When Tm₃O₄F (R3̄m, no. 166) is calculated with PBEsol, the energy of formation is -3.80 eV per atom.

We ran r²SCAN + SOC on electron carriers in SmCdGa (P6̄2m, no. 189) (remark: The undoped crystal's own electrons and holes change the coefficient by 10 μV/K or more up to 10²¹ per cm³ at 300 K, up to 10²¹ at 600 K and up to 10²¹ at 900 K, and the second set's often at heavier doping and lower temperature too. Those values hang on the overlap, and on giving electrons and holes the same relaxation time. r2SCAN can close a real gap. In the DFT code and without spin-orbit coupling, HSE06 gives these bands no gap) and found that its Seebeck coefficient at 300 K (doping 1e+18 per cm³) is -17 μV/K, its Seebeck coefficient at 300 K (doping 1e+19 per cm³) is -17 μV/K, its Seebeck coefficient at 300 K (doping 1e+20 per cm³) is -15 μV/K and its Seebeck coefficient at 300 K (doping 1e+21 per cm³) is -17 μV/K.

When Cs3LaNb2O8 (P-3m1) is calculated with HSE06, the theoretical band gap is 5.91 eV.

We ran HSE06 on Sr₂Ag₂IrO₆ (C2/m, no. 12) and found that its theoretical least direct gap is 1.39 eV.

When Nb6IrAl (Pm-3) is calculated with LDA, the volume is 16.5 Å³ per atom.

When HgGaSbTe (R3m, no. 160) is calculated with r²SCAN+rVV10, the mean on site force constant (Hg) is 73 N/m, the mean on site force constant (Ga) is 118 N/m, the mean on site force constant (Sb) is 141 N/m and the mean on site force constant (Te) is 110 N/m.

We ran r2SCAN on calcium pyroborate (P2₁/c, no. 14) and found that its mean phonon frequency (Ca) is 227 cm-1, its mean phonon frequency (B) is 903 cm-1 and its mean phonon frequency (O) is 491 cm-1.

We ran HSE06 on IrCoZn₆ (Pmm2, no. 25) and found that its density of states within about 0.2 eV of the Fermi level is 0.351 states/eV per atom.

We ran optB88-vdW on NbCuZn2 (Cmmm) and found that its volume is 14.3 Å³ per atom.

When In₂AlGa₃P₆ (Cm, no. 8) is calculated with PBEsol, the energy of formation is -0.21 eV per atom.

When C₂₄H₂₄N₄O₄Si (P1̄, no. 2) is calculated with r²SCAN+rVV10, the elastic constant (C11) is 17.6 GPa, the elastic constant (C12) is 5.5 GPa, the elastic constant (C13) is 9.5 GPa, the elastic constant (C22) is 23.6 GPa, the elastic constant (C23) is 12.4 GPa and the elastic constant (C33) is 23.2 GPa.

When C₆H₂₈As₄N₂O₂₀Zn₄ (P1̄, no. 2) is calculated with r²SCAN+rVV10 shifted to the HSE06 gap, the refractive index at 589 nm (at 11° from c) is 1.65, the refractive index at 589 nm (at 34° from b) is 1.66 and the refractive index at 589 nm (at 18° from a) is 1.69.

When Zr₇Ir₂B₁₀ (Cmmm, no. 65) is calculated with r2SCAN, the net moment is 0.00 μB per atom.

We ran r2SCAN on In₄AlN₅ (P3m1, no. 156) and found that its density is 6.35 g/cm³, its energy above competing phases is 80 meV/atom and its cohesive energy is 4.04 eV/atom.

We ran HSE06 on a (100)-oriented surface of LaRhNiSnAs (P4/nmm, no. 129) (thickness t = 8.6 Å) and found that its theoretical band gap is 0.00 eV.

When Y₃ScIn (Cmcm, no. 63) is calculated with r2SCAN, the field gradient Vzz (Sc) is -1.94 ×10²¹ V/m², the field gradient's asymmetry (Sc) is 0.06, the quadrupole coupling size (Sc) is 10.3 MHz, the highest NQR line (Sc) is 2.21 MHz, the field gradient Vzz (In) is 2.52 ×10²¹ V/m² and the field gradient's asymmetry (In) is 0.46.

We ran r2SCAN on La5In3Br (P63/mcm) and found that its electrons per atom (filled shells, La 5d) is 2.0, its band centre from the Fermi level (filled shells, La 5d) is -1.50 eV, its electrons per atom (filled shells, La 4f) is 0.1, its band centre from the Fermi level (filled shells, La 4f) is -0.91 eV, its electrons per atom (filled shells, In 5s) is 1.2 and its band centre from the Fermi level (filled shells, In 5s) is -5.04 eV.

We ran r2SCAN on a (100)-oriented surface of Fe₆SiB (P2₁/m, no. 11) and found that its surface energy is 2.16 J/m².

We ran r2SCAN on Gd4NS3Cl3 (P63mc) and found that its quadrupole coupling size (S) is 3.06 MHz, its highest NQR line (S) is 1.76 MHz, its field gradient Vzz (Cl) is -2.86 ×10²¹ V/m², its field gradient's asymmetry (Cl) is 0.02, its quadrupole coupling size (Cl) is 5.65 MHz and its highest NQR line (Cl) is 2.82 MHz.

When delafossite PrCuO₂ is calculated with r2SCAN, the elastic constant (C11) is 169 GPa, the elastic constant (C12) is 68.3 GPa, the elastic constant (C13) is 85.6 GPa, the elastic constant (C33) is 223 GPa, the elastic constant (C44) is 10.0 GPa and the elastic constant (C14) is -2.1 GPa.

When NdAlGe2O7 (P21/c) (at 300 K) is calculated with r2SCAN, the lattice thermal conductivity is 6.2 W/(m K), the isotopically pure lattice thermal conductivity is 6.2 W/(m K), the lattice thermal conductivity in 100 nm grains is 3.8 W/(m K), the lattice thermal diffusivity is 2.5 mm²/s, the isochoric heat capacity is 2.43 MJ/(m³ K) and the heat capacity weighted anharmonic linewidth percent of frequency is 1.4.

We ran PBE0 on an O vacancy defect complexed with a Ge vacancy defect (VO–VGe) in rutile germanium dioxide (remark: v_Ge–v_O can rearrange into a lower defect; v_Ge can rearrange into a lower defect) and found that its binding energy (positive if they attract) (v_Ge(-3) + v_O(+2) → v_Ge–v_O(-1)) is 4.06 eV.

When Tl₃SbS₃ (R3m, no. 160) is calculated with HSE06 + SOC, the undoped Seebeck coefficient (900 K) is -344 μV/K.

We ran r2SCAN on Mg4RhIrGe2 (P-6m2) and found that its electrons per atom (filled shells, Ge 4p) is 3.5 and its band centre from the Fermi level (filled shells, Ge 4p) is -3.43 eV.